{"compound": "montroydite (mercury(II) oxide)", "space_group": "No. 62", "method": "r²SCAN+rVV10", "nearest-neighbour bond length d(Hg–O) [Å]": 2.03}
{"compound": "SrCaHf2Sb4", "space_group": "P2/m", "method": "SCAN+rVV10", "remark": "doubtful: it includes the strain energy of another functional's geometry", "ΔH_mix relative to CaHfSb2 (R-3m) and SrHfSb2 (R-3m) [meV atom⁻¹]": 5.614}